DFT results

| Formula | Space group | Method | Result |
|---|---|---|---|
| CdHgTe₂ | P4̄m2, tetragonal | revPBE+D3(BJ) | unit-cell volume 138.5 Å³; number of formula units Z 1 |
| ScLuH₂Br₄ | P6̄m2, hexagonal | HSE06+D3 | unit-cell volume (Z = 1) 166.2 Å³ |
| Zn₂TeSe | P4̄m2, tetragonal | PBE | unit-cell volume (4 atoms) 105.9 Å³ |
| Pd₅Mg₄Sb₄ | R3m, rhombohedral | r²SCAN+rVV10 | unit-cell volume (hexagonal axes, 39 atoms) 758.5 Å³ |
| α-tin(II) oxide | P4/nmm, tetragonal | LDA | unit-cell volume 66.69 Å³; number of atoms in the cell 4 |
| silver tantalate (AgTaO₃) | Pm3̄m, cubic | PET-MAD-S 1.6 (machine-learned potential) | unit-cell volume (Z = 1) 61.82 Å³ |
| Pb₂BaTe₃ | C2/m, monoclinic | PET-MAD-S 1.6 (machine-learned potential) | unit-cell volume (Z = 2) 452.4 Å³ |
| Sn₂BiAuO₆ | Pmm2, orthorhombic | MACE-MPA-0 (machine-learned potential) | unit-cell volume (10 atoms) 145.6 Å³; volume per atom 14.56 Å³ |
| ZnCdS₂ | P3m1, trigonal | PBEsol | unit-cell volume 262.5 Å³; number of formula units Z 3 |
| HfNi2Ga | Fm-3m | LDA | unit-cell volume (16 atoms) 206.7 Å³ |
| MgTa2Pt4Zn | R-3m | r²SCAN+SOC | unit-cell volume (hexagonal axes) 383.2 Å³; number of formula units Z 3 |
| C₅Bi₄ | R3c, rhombohedral | rVV10 | unit-cell volume (hexagonal axes, 54 atoms) 1043 Å³; volume per atom 19.31 Å³ |
| Ni5Cu2Al7 | Cmmm | PET-OMat-S (machine-learned potential) | unit-cell volume 344.9 Å³; number of atoms in the cell 28 |
| Cr2Hf2C3 | R3m | PBEsol | unit-cell volume (hexagonal axes) 235.2 Å³; number of atoms in the cell 21; volume per atom 11.20 Å³ |
| beta-plumbous oxide | Pbcm, orthorhombic | LDA | unit-cell volume 145.5 Å³; number of formula units Z 4 |
| SnSi2O6 | C2 | SevenNet-l3i5 (machine-learned potential) | unit-cell volume 265.8 Å³; number of atoms in the cell 18 |